DFT results

NiCo3Pd2Fe2Mn4 in I4mm, no. 107 was studied in PBEsol, where its volume of the unit cell (24 atoms) equals 292.5 Å³ and its volume per atom equals 12.19 Å³.
Within r²SCAN+rVV10, HfZrNbTe6 in P3m1 is found to have a volume of the unit cell of 265.1 Å³, a number of formula units Z of 1 and a volume per atom of 29.46 Å³.
Within r2SCAN, PdRhWV in Pmmm, no. 47 is found to have a cell volume of 56.80 Å³, a number of atoms in the cell of 4 and a volume per atom of 14.20 Å³.
MnFeZnAl in Pmmm was studied in PBEsol, where its conventional cell volume equals 49.54 Å³ and its number of atoms in the cell equals 4.
alpha-Zn3P2 was studied in MACE-MPA-0 (a learned potential that was trained on PBE), at its own relaxed structure and not DFT's, where its volume of the unit cell equals 758.4 Å³ and its number of atoms in the cell equals 40.
Mn3BiBa3N3 in Fmmm, no. 69 was studied in r2SCAN, where its unit cell volume equals 1695 Å³, its number of formula units Z equals 8 and its volume per atom equals 21.19 Å³.
rock-salt SnP in Fm-3m, no. 225 was studied in r2SCAN, where its unit cell volume (8 atoms) equals 171.3 Å³.
Within HSE06, Fe3GeAl2 in P4/mmm, no. 123 (remark: doubtful: the cell isn't fully relaxed) is found to have a unit cell volume (Z = 1) of 77.89 Å³.
Within r2SCAN, Ti5Ir6Zn in Immm is found to have a cell volume V of 351.3 Å³, a number of atoms in the cell of 24 and a volume per atom of 14.64 Å³.
S2Br3O3Cl in P-1, no. 2 was studied in PBE+D3, where its unit-cell volume equals 455.6 Å³, its number of formula units Z equals 2 and its volume per atom equals 25.31 Å³.
V2Ca2O7 in C2/m, no. 12 was studied in r2SCAN, where its cell volume V equals 323.6 Å³, its number of formula units Z equals 2 and its volume per atom equals 14.71 Å³.
Within TPSS, InBr in Pm-3m, no. 221 is found to have a unit cell volume of 61.01 Å³ and a number of formula units Z of 1.
Mn3Fe5 in Pmm2 was studied in r2SCAN, where its unit cell volume equals 99.60 Å³ and its number of formula units Z equals 1.
TiMoRu3Ir3 in P4mm was studied in vdW-DF2, where its cell volume V (8 atoms) equals 124.6 Å³ and its volume per atom equals 15.58 Å³.
InMo3Te3 in P6_3/m, no. 176 was studied in PBEsol, where its conventional cell volume equals 340.6 Å³ and its number of formula units Z equals 2.
Within LDA, SnTiSe4 in P2/m, no. 10 is found to have a volume of the unit cell of 135.8 Å³, a number of formula units Z of 1 and a volume per atom of 22.63 Å³.
Within MACE-MPA-0+D3(BJ) (machine-learned potential), GaAl5In2O12 in P1, no. 1 is found to have a volume of the unit cell of 217.2 Å³ and a number of atoms in the cell of 20.
Ta8BC3 in P422, no. 89 was studied in r2SCAN, where its cell volume (Z = 1) equals 156.8 Å³ and its volume per atom equals 13.07 Å³.
GaCoIr2 in P4/mmm, no. 123 was studied in HSE06 (remark: not the ground state; doubtful), where its conventional cell volume (Z = 1) equals 53.93 Å³ and its volume per atom equals 13.48 Å³.
Y4As3Se in I4/mmm, no. 139 was studied in r²SCAN+rVV10, where its conventional cell volume (Z = 2) equals 387.2 Å³ and its volume per atom equals 24.20 Å³.
AgSc2Mg in Fm-3m, no. 225 was studied in OFR2, where its volume of the conventional unit cell (16 atoms) equals 332.8 Å³ and its volume per atom equals 20.80 Å³.
Within r2SCAN, W2MnB2 in Immm is found to have a cell volume V (Z = 2) of 105.1 Å³.
VCu2SeO3 in Cm, no. 8 was studied in rev-vdW-DF2, where its cell volume equals 211.9 Å³ and its number of formula units Z equals 2.
Within r²SCAN+rVV10, BaPt2B2C in I4/mmm is found to have a volume of the conventional unit cell of 169.1 Å³ and a number of formula units Z of 2.
MgCdS2 in R3m, no. 160 was studied in AM05+U, where its unit cell volume (hexagonal axes) equals 573.9 Å³ and its number of formula units Z equals 6.
Within r2SCAN, NiCr2P in I-4, no. 82 is found to have a cell volume V of 398.1 Å³ and a number of formula units Z of 8.
Within r2SCAN, LiTlBa2Mg4Cr2O24P4 in R3, no. 146 is found to have a conventional cell volume (hexagonal axes) of 1430 Å³ and a number of formula units Z of 3.
rutile SnO2 was studied in r²SCAN+D3(BJ), where its unit cell volume equals 72.03 Å³ and its number of formula units Z equals 2.
Ir2Mg3H7 in C2/m, no. 12 was studied in PBEsol, where its cell volume (Z = 2) equals 211.9 Å³.
Ti4Cr2AlSn in R-3m was studied in optB86b-vdW, where its volume of the conventional unit cell (hexagonal axes) equals 369.4 Å³ and its number of formula units Z equals 3.
TiHf7O16 in P-1, no. 2 was studied in HSE06, where its cell volume equals 544.3 Å³ and its number of formula units Z equals 2.
Within r2SCAN, ZnNi15Si24 in P3m1, no. 156 is found to have a volume of the conventional unit cell of 519.6 Å³ and a number of formula units Z of 1.